InGa2As3 [Cc], at 300 K by r2SCAN+rVV10 -> upper cut-off frequency enclosing 50% of the integrated spectral thermal conductivity κ(ω) 41 cm-1, upper cut-off frequency enclosing 90% of the integrated spectral thermal conductivity κ(ω) 109 cm-1
MnSc2HfS6 [R3, no. 146], temperature: 600 K by r²SCAN -> upper cut-off frequency enclosing 50% of the integrated spectral thermal conductivity κ(ω) 44 cm-1, upper cut-off frequency enclosing 90% of the integrated spectral thermal conductivity κ(ω) 166 cm-1
MgGa2SnN4 [I-42m, no. 121], temperature: 300 K by r²SCAN -> upper cut-off frequency enclosing 50% of the integrated spectral thermal conductivity κ(ω) 79 cm-1, upper cut-off frequency enclosing 90% of the integrated spectral thermal conductivity κ(ω) 159 cm-1
epsilon-InSe, temperature: 300 K by r2SCAN+rVV10 -> upper cut-off frequency enclosing 50% of the integrated spectral thermal conductivity κ(ω) 40 cm-1, upper cut-off frequency enclosing 90% of the integrated spectral thermal conductivity κ(ω) 75 cm-1
Na2Cd3Br8 [C2/m, no. 12], temperature: 300 K by r2SCAN+rVV10 -> upper cut-off frequency enclosing 50% of the integrated spectral thermal conductivity κ(ω) 22 cm-1, upper cut-off frequency enclosing 90% of the integrated spectral thermal conductivity κ(ω) 69 cm-1
La6IrO12 [R-3, no. 148], temperature: 300 K by r²SCAN -> upper cut-off frequency enclosing 50% of the integrated spectral thermal conductivity κ(ω) 53 cm-1, upper cut-off frequency enclosing 90% of the integrated spectral thermal conductivity κ(ω) 124 cm-1
Ca2MnN3 [C2/c], at 300 K by r²SCAN -> upper cut-off frequency enclosing 50% of the integrated spectral thermal conductivity κ(ω) 85 cm-1, upper cut-off frequency enclosing 90% of the integrated spectral thermal conductivity κ(ω) 310 cm-1
orthorhombic LuFeO3 [Pnma], at 600 K by r2SCAN+U -> upper cut-off frequency enclosing 50% of the integrated spectral thermal conductivity κ(ω) 59 cm-1, upper cut-off frequency enclosing 90% of the integrated spectral thermal conductivity κ(ω) 293 cm-1
GaTaO4 [C2/m], at 300 K by r²SCAN -> upper cut-off frequency enclosing 50% of the integrated spectral thermal conductivity κ(ω) 56 cm-1, upper cut-off frequency enclosing 90% of the integrated spectral thermal conductivity κ(ω) 194 cm-1
Cu4PtO5 [P2/m, no. 10], temperature: 300 K by r²SCAN -> upper cut-off frequency enclosing 50% of the integrated spectral thermal conductivity κ(ω) 67 cm-1, upper cut-off frequency enclosing 90% of the integrated spectral thermal conductivity κ(ω) 164 cm-1
WMo3S8 [P-6m2, no. 187], temperature: 600 K by r2SCAN+rVV10 -> upper cut-off frequency enclosing 50% of the integrated spectral thermal conductivity κ(ω) 111 cm-1, upper cut-off frequency enclosing 90% of the integrated spectral thermal conductivity κ(ω) 162 cm-1
ScGaO3 [R-3, no. 148], temperature: 600 K by r²SCAN -> upper cut-off frequency enclosing 50% of the integrated spectral thermal conductivity κ(ω) 85 cm-1, upper cut-off frequency enclosing 90% of the integrated spectral thermal conductivity κ(ω) 245 cm-1
beta-MnS, temperature: 300 K by r²SCAN -> upper cut-off frequency enclosing 50% of the integrated spectral thermal conductivity κ(ω) 48 cm-1, upper cut-off frequency enclosing 90% of the integrated spectral thermal conductivity κ(ω) 82 cm-1
YScO3 [R-3, no. 148], temperature: 300 K by r²SCAN -> upper cut-off frequency enclosing 50% of the integrated spectral thermal conductivity κ(ω) 69 cm-1, upper cut-off frequency enclosing 90% of the integrated spectral thermal conductivity κ(ω) 207 cm-1
Ba4In2Te2Se5 [P4/mbm, no. 127], temperature: 600 K by r2SCAN+rVV10 -> upper cut-off frequency enclosing 50% of the integrated spectral thermal conductivity κ(ω) 29 cm-1, upper cut-off frequency enclosing 90% of the integrated spectral thermal conductivity κ(ω) 71 cm-1
G-phase MnAl12, temperature: 600 K by r²SCAN -> upper cut-off frequency enclosing 50% of the integrated spectral thermal conductivity κ(ω) 108 cm-1, upper cut-off frequency enclosing 90% of the integrated spectral thermal conductivity κ(ω) 264 cm-1
ZnIn2Te2S2 [P1], at 300 K by r2SCAN+rVV10 -> upper cut-off frequency enclosing 50% of the integrated spectral thermal conductivity κ(ω) 32 cm-1, upper cut-off frequency enclosing 90% of the integrated spectral thermal conductivity κ(ω) 53 cm-1
CuScSnS4 [Imma], at 300 K by r²SCAN -> upper cut-off frequency enclosing 50% of the integrated spectral thermal conductivity κ(ω) 39 cm-1, upper cut-off frequency enclosing 90% of the integrated spectral thermal conductivity κ(ω) 105 cm-1
In3AsS3 [Cm, no. 8], temperature: 300 K by r2SCAN+rVV10 -> upper cut-off frequency enclosing 50% of the integrated spectral thermal conductivity κ(ω) 33 cm-1, upper cut-off frequency enclosing 90% of the integrated spectral thermal conductivity κ(ω) 83 cm-1
EuOF [R-3m], at 300 K by r²SCAN -> upper cut-off frequency enclosing 50% of the integrated spectral thermal conductivity κ(ω) 63 cm-1, upper cut-off frequency enclosing 90% of the integrated spectral thermal conductivity κ(ω) 172 cm-1
Ba2MgSi2O7 [P-421m, no. 113], temperature: 300 K by r²SCAN -> upper cut-off frequency enclosing 50% of the integrated spectral thermal conductivity κ(ω) 45 cm-1, upper cut-off frequency enclosing 90% of the integrated spectral thermal conductivity κ(ω) 296 cm-1
Mo3B2 [P4/mbm], at 600 K by r²SCAN -> upper cut-off frequency enclosing 50% of the integrated spectral thermal conductivity κ(ω) 136 cm-1, upper cut-off frequency enclosing 90% of the integrated spectral thermal conductivity κ(ω) 202 cm-1
Sr2GdRuO6 [P21/c, no. 14], temperature: 300 K by r²SCAN -> upper cut-off frequency enclosing 50% of the integrated spectral thermal conductivity κ(ω) 56 cm-1, upper cut-off frequency enclosing 90% of the integrated spectral thermal conductivity κ(ω) 157 cm-1
K2CaThSe4 [P2/m], at 600 K by r2SCAN+rVV10 -> upper cut-off frequency enclosing 50% of the integrated spectral thermal conductivity κ(ω) 51 cm-1, upper cut-off frequency enclosing 90% of the integrated spectral thermal conductivity κ(ω) 111 cm-1
BaTiTeO6 [P-31c], at 300 K by r²SCAN -> upper cut-off frequency enclosing 50% of the integrated spectral thermal conductivity κ(ω) 58 cm-1, upper cut-off frequency enclosing 90% of the integrated spectral thermal conductivity κ(ω) 179 cm-1
ε-TaN [P-62m, no. 189], temperature: 600 K by r²SCAN -> upper cut-off frequency enclosing 50% of the integrated spectral thermal conductivity κ(ω) 152 cm-1, upper cut-off frequency enclosing 90% of the integrated spectral thermal conductivity κ(ω) 201 cm-1
NiMoO4 [Cmcm, no. 63], temperature: 300 K by r2SCAN+U -> upper cut-off frequency enclosing 50% of the integrated spectral thermal conductivity κ(ω) 65 cm-1, upper cut-off frequency enclosing 90% of the integrated spectral thermal conductivity κ(ω) 185 cm-1
ScIn(AsO4)2 [I-4m2, no. 119], temperature: 600 K by r²SCAN -> upper cut-off frequency enclosing 50% of the integrated spectral thermal conductivity κ(ω) 80 cm-1, upper cut-off frequency enclosing 90% of the integrated spectral thermal conductivity κ(ω) 235 cm-1
InVO(PO4) [P-1, no. 2], temperature: 300 K by r2SCAN+U -> upper cut-off frequency enclosing 50% of the integrated spectral thermal conductivity κ(ω) 58 cm-1, upper cut-off frequency enclosing 90% of the integrated spectral thermal conductivity κ(ω) 207 cm-1
FeVF6 [R-3, no. 148], temperature: 300 K by r2SCAN+U -> upper cut-off frequency enclosing 50% of the integrated spectral thermal conductivity κ(ω) 80 cm-1, upper cut-off frequency enclosing 90% of the integrated spectral thermal conductivity κ(ω) 268 cm-1
WSeS [P-3m1, no. 164], temperature: 300 K by r2SCAN+rVV10 -> upper cut-off frequency enclosing 50% of the integrated spectral thermal conductivity κ(ω) 76 cm-1, upper cut-off frequency enclosing 90% of the integrated spectral thermal conductivity κ(ω) 117 cm-1
CoMn3O8 [R-3m], at 300 K by r2SCAN+U+rVV10 -> upper cut-off frequency enclosing 50% of the integrated spectral thermal conductivity κ(ω) 133 cm-1, upper cut-off frequency enclosing 90% of the integrated spectral thermal conductivity κ(ω) 279 cm-1